DFT results

Formula & Symmetry & Case & Theory & Remark & Electron work function [eV] & lab value \\
\hline
TiNiGe & Pnma, #62 & (210) facet, Ge-terminated, with Ti beneath & DFT-r2SCAN & - & 4.58 & - \\
CsCl-type ZrPd & - & (100) facet, Pd-terminated, with Zr beneath & DFT-r2SCAN & - & 4.47 & - \\
Sc$_{4}$C & P$\bar{3}$m1, #164 & (10$\bar{1}$1) facet, Sc-terminated, with Sc and C beneath & DFT-r2SCAN & - & 2.87 & - \\
AgAuCl4 & - & Mg substituting for Ag in a sheet, 1 in 6 & DFT-HSE06 & - & 5.88 & - \\
MnCo3Ga2 & Cmmm & (001) surface, ending in half a plane of MnGa2 over 3 Co & DFT-r2SCAN & - & 4.18 & - \\
fcc Fe & Fm-3m & (311) surface & DFT-r2SCAN & - & 4.25 & Fe (γ, Fm-3m): work function 4.31 eV (thermionic) \\
FeTe$_{2}$ (iron ditelluride) & Pa$\bar{3}$, #205 & (210) facet & r2SCAN+rVV10 & - & 5.02 & - \\
D019 Fe$_{3}$Ga & - & (0001) facet, Fe$_{3}$Ga-terminated, with Fe$_{3}$Ga beneath & DFT-r2SCAN & - & 4.80 & - \\
In$_{5}$N$_{2}$P$_{2}$Sb & I$\bar{4}$m2, #119 & (100) facet, 5.9 Å thick film & HISS & doubtful & 4.23 & - \\
Pd5TlAs & P4/mmm & (100) surface, ending in Pd2Tl over Pd3As & DFT-r2SCAN & - & 4.11 & - \\
V4AuC2S & P-6m2 & (11-20) surface, 4.5 Å film & r2SCAN+D3(BJ)-ATM & - & 4.35 & - \\
Sc$_{3}$Ni$_{2}$RhSn$_{3}$ & P$\bar{6}$2m, #189 & (11$\bar{2}$0) facet, Sc-terminated, with Ni$_{2}$Rh beneath & DFT-r2SCAN & - & 3.78 & - \\
Pt$_{8}$In & I4/mmm, #139 & (211) facet & DFT-r2SCAN & - & 5.02 & - \\
La3AgZn2 & P4/mmm & (100) surface, ending in half a plane of La over AgZn2 & DFT-r2SCAN & - & 3.12 & - \\
mu-Ta$_{6}$Ni$_{7}$ & - & (10$\bar{1}$4) facet & DFT-r2SCAN & - & 4.11 & - \\
BaScCo$_{4}$P$_{4}$ & P4/mmm, #123 & (100) facet, BaCo$_{2}$P$_{2}$-terminated, with ScCo$_{2}$P$_{2}$ beneath & DFT-r2SCAN & - & 3.35 & - \\